Calculated properties

Q: What does r²SCAN+rVV10 give for Sn$_{6}$As$_{2}$Te$_{3}$Se (C2/m)?
A: The ε′(633 nm) is -22 and the ε$_{2}$ at 633 nm is 49.